Calculated properties

compound	method	result
Sr2Nb5O9(001) deposited on ThIr5(10-10)	r2SCAN+rVV10	separation work 2.35 J/m2; shortest distance across the interface 2.10 Å; work function of Sr2Nb5O9 minus that of ThIr5 -0.605 eV
I4/mcm SrS2(100) on C2/c BiVO4(110)	r2SCAN+rVV10	separation work 0.981 J/m2; shortest distance across the interface 2.46 Å; interface dipole Δ 0.527 eV